## Ag3AsSe3(11-20)/MgF2(110)
r²SCAN+rVV10 with HSE06 band edges results
valence band discontinuity ΔEv (positive if higher in Ag3AsSe3): 6.29 eV
conduction band discontinuity ΔEc (positive if higher in Ag3AsSe3): -2.00 eV

## RuSe2(100)/Sr3P4(100)
r²SCAN+rVV10 with HSE06 band edges results
valence band discontinuity ΔEv (positive if higher in RuSe2): -0.08 eV
conduction band discontinuity ΔEc (positive if higher in RuSe2): -0.36 eV

## BeO(11-20)/Mg2Si(110), fit 2
r²SCAN+rVV10 with HSE06 band edges results
valence band discontinuity ΔEv (positive if higher in BeO): -4.99 eV
conduction band discontinuity ΔEc (positive if higher in BeO): 4.07 eV

## TiS2(0001)/BaCO3(100)
r²SCAN+rVV10 with HSE06 band edges results
valence band discontinuity ΔEv (positive if higher in TiS2): 0.69 eV
conduction band discontinuity ΔEc (positive if higher in TiS2): -4.96 eV

## P63/mmc BN(0001) on Fd-3m Si(110), fit 3
r²SCAN+rVV10 with HSE06 band edges results
valence band discontinuity ΔEv (positive if higher in BN): -1.73 eV
conduction band discontinuity ΔEc (positive if higher in BN): 2.67 eV

## ZnO(0001)B/WS2(0001), fit 2
r²SCAN+rVV10 with HSE06 band edges results
valence band discontinuity ΔEv (positive if higher in ZnO): -0.204 eV
conduction band discontinuity ΔEc (positive if higher in ZnO): 0.814 eV

## HfSe3(001)/SnO(001)
r²SCAN+rVV10 with HSE06 band edges results
valence band discontinuity ΔEv (positive if higher in HfSe3): -0.73 eV
conduction band discontinuity ΔEc (positive if higher in HfSe3): -0.15 eV

## Fm-3m PbSe(100) on Pnnm RuP2(101)
r²SCAN+rVV10 with HSE06 band edges results
valence band discontinuity ΔEv (positive if higher in PbSe): 0.228 eV
conduction band discontinuity ΔEc (positive if higher in PbSe): -0.507 eV

## ferroelectric orthorhombic ZrO2(100)/SrO(100)
r²SCAN+rVV10 with HSE06 band edges results
valence band discontinuity ΔEv (positive if higher in ZrO2): -0.887 eV
conduction band discontinuity ΔEc (positive if higher in ZrO2): -0.161 eV

## monoclinic HfO2(10-1)/Pr2O2Se(01-11)
r²SCAN+rVV10 with HSE06 band edges results
remark: 4f levels left out
valence band discontinuity ΔEv (positive if higher in HfO2): -1.31 eV
conduction band discontinuity ΔEc (positive if higher in HfO2): 1.36 eV

## P63mc AlN(10-10) on Immm Li2PdO2(001), fit 2
r²SCAN+rVV10 with HSE06 band edges results
valence band discontinuity ΔEv (positive if higher in AlN): 0.705 eV
conduction band discontinuity ΔEc (positive if higher in AlN): 3.10 eV

## PbO(100)/AlP(110)
r²SCAN+rVV10 with HSE06 band edges results
valence band discontinuity ΔEv (positive if higher in PbO): 0.53 eV
conduction band discontinuity ΔEc (positive if higher in PbO): 1.17 eV

## SrMg2N2(0001)/CaMg2N2(0001)
r²SCAN+rVV10 with HSE06 band edges results
valence band discontinuity ΔEv (positive if higher in SrMg2N2): -0.0950 eV
conduction band discontinuity ΔEc (positive if higher in SrMg2N2): -0.456 eV

## TbN(100)/MnF2(100)
r²SCAN+rVV10 with HSE06 band edges results
remark: 4f levels left out
valence band discontinuity ΔEv (positive if higher in TbN): 2.92 eV
conduction band discontinuity ΔEc (positive if higher in TbN): -1.17 eV

## ZnSnP2(110)/AgInS2(110)
r²SCAN+rVV10 with HSE06 band edges results
remark: not checked against measurements
valence band discontinuity ΔEv (positive if higher in ZnSnP2): 0.52 eV
conduction band discontinuity ΔEc (positive if higher in ZnSnP2): 0.78 eV

## R-3c CaCO3(21-34) on F-43m ZnS(110)
r²SCAN+rVV10 with HSE06 band edges results
valence band discontinuity ΔEv (positive if higher in CaCO3): -1.98 eV
conduction band discontinuity ΔEc (positive if higher in CaCO3): 1.75 eV

## WS2(0001)/Cu2CdSiTe4(103)
r²SCAN+rVV10 with HSE06 band edges results
valence band discontinuity ΔEv (positive if higher in WS2): -0.60 eV
conduction band discontinuity ΔEc (positive if higher in WS2): -0.24 eV

## HgCdTe2(100) [zincblende (110)]/InS(100), fit 2
r²SCAN+rVV10 with HSE06 band edges results
valence band discontinuity ΔEv (positive if higher in HgCdTe2): 1.18 eV
conduction band discontinuity ΔEc (positive if higher in HgCdTe2): -0.273 eV

## CsS(011)/tetragonal GeO2(110)
r²SCAN+rVV10 with HSE06 band edges results
valence band discontinuity ΔEv (positive if higher in CsS): 3.26 eV
conduction band discontinuity ΔEc (positive if higher in CsS): 2.22 eV

## InGaP2(112) [zincblende (110)]/ZnSiAs2(110), fit 3
r²SCAN+rVV10 with HSE06 band edges results
remark: not checked against measurements
valence band discontinuity ΔEv (positive if higher in InGaP2): -0.24 eV
conduction band discontinuity ΔEc (positive if higher in InGaP2): -0.16 eV

## Fm-3m Rb2Se(111) on P-3m1 HfSe2(0001)
r²SCAN+rVV10 with HSE06 band edges results
valence band discontinuity ΔEv (positive if higher in Rb2Se): 0.43 eV
conduction band discontinuity ΔEc (positive if higher in Rb2Se): 2.06 eV

## TiO2(101) (P42/mnm)/Mg3Sb2(10-11)
r²SCAN+rVV10 with HSE06 band edges results
valence band discontinuity ΔEv (positive if higher in TiO2): -3.21 eV
conduction band discontinuity ΔEc (positive if higher in TiO2): -0.352 eV

## P41212 SiO2(100) on R-3m B(11-20), fit 4
r²SCAN+rVV10 with HSE06 band edges results
valence band discontinuity ΔEv (positive if higher in SiO2): -5.79 eV
conduction band discontinuity ΔEc (positive if higher in SiO2): -0.285 eV

## PtGeSe(010)/SrO(100)
r²SCAN+rVV10 with HSE06 band edges results
valence band discontinuity ΔEv (positive if higher in PtGeSe): 0.01 eV
conduction band discontinuity ΔEc (positive if higher in PtGeSe): -3.87 eV